Computed values

compound, symmetry, system, method, remark, result
Amm2 La4O4Se3(100) on R-3m SmSI(0001), -, -, r2SCAN+rVV10 with HSE06 band edges, 4f levels left out, valence band offset of La4O4Se3 with respect to SmSI 1.64 eV; conduction band offset of La4O4Se3 with respect to SmSI 0.691 eV
C3N, "Cmmm, orthorhombic", "neutral V_N defect, 32 atoms/cell", sX-LDA, -, calculated E_LUMO − E_HOMO 0.161 eV; total spin magnetic moment of the cell 3 μ_B
In0.625Al0.375As0.5625P0.4375/CdS0.875Te0.125 on InP(110), -, -, HSE06 + spin-orbit coupling, -, valence band offset of In0.625Al0.375As0.5625P0.4375 with respect to CdS0.875Te0.125 0.651 eV; calculated E_g(In0.625Al0.375As0.5625P0.4375) 1.47 eV; calculated E_g(CdS0.875Te0.125) 1.64 eV
Cs4In2S5, P-1, -, r2SCAN+rVV10, -, shortest In–S bond length 2.39 Å; shortest Cs–S bond length 3.33 Å
GaPt12Zr3, "P4/mmm, tetragonal", -, r2SCAN, -, shortest Pt–Ga bond length 2.78 Å; smallest platinum–platinum separation d_min 2.78 Å; shortest Zr–Pt bond length 2.80 Å
AuSbI4, "C2/c, monoclinic", -, r2SCAN+rVV10, -, E_f -0.17 eV atom⁻¹
Sr6PS2Br3, "C2/m, monoclinic", -, HSE06, -, calculated band-gap energy 0.00 eV
GaIrMnTi, "I-4m2, tetragonal", -, r2SCAN, -, volume 14.4 Å³/atom
brannerite-type zinc metavanadate, -, -, r2SCAN, -, m_h at 6° to [100] 0.98 m_e; effective mass of holes at 6° to the ab-plane normal 1.4 m_e; effective mass of holes in the b direction 3.8 m_e
Ga4Rh5Mo, "P4/mmm, tetragonal", -, r2SCAN, -, average Mo Bader charge 0.77 e; average Rh Bader charge -0.68 e; average Ga Bader charge 0.66 e
orthorhombic NiSi (011)/hexagonal BN (0001), -, -, r2SCAN+rVV10, -, d_min (film–substrate) 3.30 Å; interface dipole (ID) 0.67 eV
WO2Cl2 (tungsten dioxydichloride), "Pmc2_1, orthorhombic", -, r2SCAN+rVV10 shifted to the HSE06 gap, -, refractive index in the long-wavelength limit 2.03; electronic part of the relative permittivity (ε_el) 4.12; n(589 nm) 2.15; birefringence Δn at long wavelengths 0.239; refractive-index anisotropy at 589 nm 0.318; ν_d 11
Fe0.65B0.17P0.13Zr0.05 metallic glass, -, -, r2SCAN, a learned potential made the glass; this method failed its lab check, phonon contribution to the thermal conductivity at 300 K 0.76 W/mK
Ag2BiGeTe4, I-42m, -, r2SCAN+rVV10, -, PDOS(E_F) of silver 4d orbitals per eV per atom of Ag 0.018; PDOS(E_F) of bismuth 6s orbitals per eV per atom of Bi 0.025; PDOS(E_F) of bismuth 6p orbitals per eV per atom of Bi 0.98; PDOS(E_F) of germanium 4s orbitals per eV per atom of Ge 0.14; PDOS(E_F) of germanium 4p orbitals per eV per atom of Ge 0.23; PDOS(E_F) of tellurium 5s orbitals per eV per atom of Te 0.034
Pt3CoO6, "Cmmm, orthorhombic", -, HSE06, -, calculated band-gap energy 1.28 eV
V3Ca2O8, "C2/m, monoclinic", -, r2SCAN+U, -, effective mass of holes in the b direction 1.8 m_e; hole effective mass at 2 degrees from the crystallographic c direction 10 m_e; m_h at 2° to the (100) plane normal 32 m_e
Sc2Ga3Sn3, Pmmm, 119Sn Mössbauer spectrum, r2SCAN, -, mean isomer shift δ with respect to CaSnO3 or SnO2 2.19 mm/s
Ga2Sr4O7, "P2_1/c, monoclinic", -, r2SCAN, -, m_e* (DOS) 0.41 m_e; conduction-band effective DOS at 300 K 6.5e+18 cm^-3; E_CB2 − E_CB1 0.54 eV; hole effective mass m_p* 5.8 m_e; density of states effective mass of holes 5.9 m_e; 300 K effective density of valence-band states N_V 3.6e+20 cm^-3
TiAs2O7 (titanium pyroarsenate), "P2_1/c, monoclinic", -, r2SCAN, -, electronic part of the relative permittivity (ε_el) 3.71; ionic permittivity 9.60; index of refraction 1.93; linear birefringence 0.058; R (below E_g) 0.100; electronic part of the polarisability (α_el) 15.5 Å³ per formula unit
Ba3AsN, "P6_3/mmc, hexagonal", -, HSE06 + spin-orbit coupling, -, relaxation-time-normalized electrical conductivity of the undoped crystal parallel to the a axis at 900 K 0.00083 ×10¹⁸ per Ω m s; intrinsic σ/τ along c at 900 K 0.00063 ×10¹⁸ per Ω m s
MgHgTe2, P3m1, -, GW (G0W0@r2SCAN), -, calculated band-gap energy 1.17 eV
beta-Cs2I4O11, -, "Ca_Cs defect, Wyckoff 4e, x = 0.12, y = 0.25, z = 0.06, equilibrated with the competing phases the compound would decompose into", r2SCAN with HSE06 band edges, -, formation energy at the VBM for charge state +1 0.22 eV; formation energy at the VBM for charge state 0 3.40 eV; formation energy at the VBM for charge state -1 5.66 eV
Sn(PF6)F, P1, holes, HSE06 + spin-orbit coupling, "The holes are so heavy that they may hop rather than move in bands, which the calculation assumes", (PF/τ)_max (300 K) 6.4 ×10¹⁰ W/(m K² s); (PF/τ)_max (600 K) 8.1 ×10¹⁰ W/(m K² s); (PF/τ)_max (900 K) 9.6 ×10¹⁰ W/(m K² s)
CuSrF5, "C2/c, monoclinic", -, r2SCAN, without LO-TO splitting, highest optical phonon frequency at Γ 580 cm^-1